Computed values

full-Heusler ZrNi2Ga was studied in rev-vdW-DF2, where its volume of the conventional unit cell (Z = 4) equals 224.5 Å³.
Within PBEsol, trigonal Mn6O [P-31m, trigonal] is found to have a volume of the conventional unit cell (Z = 1) of 68.53 Å³.
Within PBEsol, B2 TiRu [Pm-3m] is found to have a volume of the conventional unit cell of 28.25 Å³, a number of formula units Z of 1 and a volume per atom of 14.12 Å³.
Within r2SCAN, tetragonal Ni5GeGa [P4/mmm, tetragonal] is found to have a volume of the conventional unit cell (7 atoms) of 83.99 Å³.
hexagonal ordered Ti0.75Zr0.25N [P-6m2, hexagonal] was studied in optB88-vdW, where its volume of the conventional unit cell equals 81.88 Å³ and its number of atoms in the cell equals 8.
Within HSE12s, orthorhombic CaHf2Ir2 [Fmmm, orthorhombic] is found to have a volume of the conventional unit cell of 440.0 Å³ and a number of formula units Z of 4.
tetragonal Ba2Zn2Sb3As [P4mm, tetragonal] was studied in r2SCAN+rVV10, where its volume of the conventional unit cell equals 227.0 Å³ and its number of formula units Z equals 1.
Within HSE06, ilmenite nickel titanate (remark: not the ground state) is found to have a volume of the conventional unit cell (hexagonal axes) of 301.2 Å³ and a number of formula units Z of 6.